First-principles data

Within r2SCAN, MgTaRuRh (F-43m) is found to have a states at the Fermi level of 0.078 per eV per atom. CsCuPdF5 (Imma) was studied in r2SCAN+U, where its volume equals 16.6 Å³ per atom. RbIrSe2 (R-3m) was studied in PET-OMat-S+D3(BJ) (machine-learned potential), where its elastic constant C44 equals 32.08 GPa, its Poisson's ratio (Hill average) equals 0.258, its longitudinal speed of sound in a polycrystal equals 3.704 km/s, its transverse speed of sound in a polycrystal equals 2.115 km/s and its elastic Debye temperature equals 243.8 K. A complex of a silver atom occupying a zinc lattice site and a lithium atom occupying a zinc lattice site (AgZn–LiZn) in B4 zinc(II) oxide was studied in PBE0, where its transition level above valence band (0/-1) equals 1.02 eV and its transition level above valence band (-1/-2) equals 2.11 eV. Within r2SCAN, CaAu6Al3 (P1) is found to have an energy of formation of -0.46 eV per atom. Within r2SCAN shifted to the HSE06 gap, cryolite-type sodium hexafluorogallate is found to have a refractive index at long wavelengths of 1.37, an electronic permittivity of 1.88, a refractive index at 589 nm of 1.38, a birefringence at long wavelengths of 0.002, a birefringence at 589 nm of 0.002 and a Abbe number of 110. MgPd3O6 (Cmmm) was studied in r2SCAN shifted to the HSE06 gap, where its refractive index at long wavelengths equals 3.22, its electronic permittivity equals 10.3, its refractive index at 589 nm equals 3.49, its birefringence at long wavelengths equals 0.299, its birefringence at 589 nm equals 0.339 and its onset of direct absorption at 1 per μm equals 1.43 eV. A neutral hafnium vacancy (VHf) (next to 12 Al, 1 Hf and 3 W) in Hf3WAl8 (Cm) (supercell size: 36 atoms, reference: pure elements) was studied in PBEsol, where its defect formation energy equals 2.62 eV. Sc3CoMn2 (P4/mmm) was studied in PET-OMat-S (machine-learned potential), where its bulk modulus equals 57 GPa. MgRh4Zn2Si (P4/mmm) was studied in r2SCAN, where its electron phonon coupling lambda equals 0.13, its three lowest branches share of lambda equals 27 %, its superconducting temperature equals 0.00 K, its superconducting temperature anisotropic equals 0.00 K, its Sommerfeld coefficient with phonon enhancement equals 5.9 mJ/(K² mol of formula units) and its states of both spins at Fermi level equals 0.28 per eV per atom. Within r2SCAN with HSE06's shift, a-Ge–Sb–S (14 at.% Ge, 52 at.% Sb and 34 at.% S) (remark: a learned potential made the glass; this method failed a lab check: Tauc gap, between like materials) is found to have a computed Tauc gap of 0.291 eV. Ca2Cu3AgGe4 (P-4m2) was studied in r2SCAN, where its wavelength (dip in reflectance) equals 450 nm and its reflectance (dip in reflectance) equals 32 %.